DFT results

* sulvanite (Cu$_3$VS$_4$), Mg-for-Cu substitution, growth conditions most conducive to defect formation: r2SCAN with HSE06 band edges energy of formation for net charge +1 with the electron chemical potential at the VBM 0.53 eV, energy of formation for net charge 0 with the electron chemical potential at the VBM 1.58 eV, energy of formation for net charge -1 with the electron chemical potential at the VBM 3.23 eV
* Ba$_2$LaBiO$_6$ [#12], missing Bi atom, growth conditions most conducive to defect formation: r2SCAN with HSE06 band edges energy of formation for net charge -5 with the electron chemical potential at the VBM 17.66 eV
* CaCdSn$_2$Se$_4$ [#10], missing Sn atom, Wyckoff position 1f (0, 0.5, 0.5), growth conditions most favorable for the defect: r2SCAN+rVV10 with HSE06 band edges (remark: Its formation energy is below zero at every Fermi level, so either the crystal takes up this defect in bulk, or a competing phase that would limit it isn't listed) energy of formation for net charge 0 with the electron chemical potential at the VBM -0.24 eV, energy of formation for net charge -1 with the electron chemical potential at the VBM -0.24 eV, energy of formation for net charge -2 with the electron chemical potential at the VBM -0.24 eV
* BeAl$_2$SiN$_4$ [#121], Al on the Si site, growth conditions most conducive to defect formation: r2SCAN with HSE06 band edges (remark: further charges may be stable) energy of formation for net charge 0 with the electron chemical potential at the VBM 2.65 eV, energy of formation for net charge -1 with the electron chemical potential at the VBM 3.55 eV